Simulation summary

Compound & Symmetry & Method & Remark & Total spin moment per formula unit [μB] \\
\hline
Fe₂Pt₂Ni₃ & No. 65 & r2SCAN & another spin order may be lower & 8.75 \\
LiAc₂FeO₆ & No. 225 & r²SCAN+U & - & 0.00 \\